Computed values

G₀W₀@r²SCAN, with spin-orbit coupling where it matters, averaged at 300 K, over all directions gives V2O5 (vanadium(V) oxide) (P4/n) a G0W0 avg. electron mass m* of 1.47 m₀.